Computed values

Task: estimate the DFT-r2SCAN result for Na3Sr2TaO6 (C2/m) (remark: without LO-TO splitting).
Answer: highest Γ-point phonon frequency 661 1/cm

Q: What does DFT-r2SCAN give for Sc1 Zn2 (P6₃/mmc) (remark: without LO-TO splitting)?
A: The highest Γ-point phonon frequency is 256 1/cm.

Task: estimate the DFT-HSE06 result for Bi2 Cs1 Mg2 Rb1 (P4mm) (remark: without LO-TO splitting).
Answer: highest Γ-point phonon frequency 243 1/cm

Task: estimate the DFT-r2SCAN result for Cd3 S1 Se2 (P3m1) (remark: without LO-TO splitting).
Answer: highest Γ-point phonon frequency 288 1/cm

Task: estimate the DFT-PBEsol result for Ag1 F5 Fr1 (C2/m) (-1% biaxial strain in the (010) plane) (remark: without LO-TO splitting).
Answer: highest Γ-point phonon frequency 597 1/cm

Task: estimate the PET-OMat-S+D3(BJ) (machine-learned potential) result for Hf1 Pt2 S2 Se4 (Cm) (remark: without LO-TO splitting).
Answer: highest Γ-point phonon frequency 334 1/cm

Q: What does DFT-PBEsol give for As3 In6 N1 P2 (P3m1) (+2% biaxial strain in the (0001) plane) (remark: without LO-TO splitting)?
A: The highest Γ-point phonon frequency is 484 1/cm.

Q: What does DFT-HSE06 give for Ni1 Rh2 Zr1 (P4/mmm) (remark: without LO-TO splitting)?
A: The highest Γ-point phonon frequency is 237 1/cm.

Q: What does DFT-PBEsol give for Ag5 Pd1 (R32) (on the lattice of Ag5In) (remark: without LO-TO splitting)?
A: The highest Γ-point phonon frequency is 158 1/cm.

Q: What does r2SCAN+U give for Co3 O8 Zn2 (P6₃mc) (remark: without LO-TO splitting)?
A: The highest Γ-point phonon frequency is 746 1/cm.

Q: What does DFT-HSE06 give for Al6 O12 Sr4 Te1 (I-43m) (remark: without LO-TO splitting)?
A: The highest Γ-point phonon frequency is 947 1/cm.

Task: estimate the DFT-PBEsol result for Hf1 Pt1 S8 Sn2 (C2/m) (+3% biaxial strain in the (100) plane, other dimensions held) (remark: without LO-TO splitting).
Answer: highest Γ-point phonon frequency 325 1/cm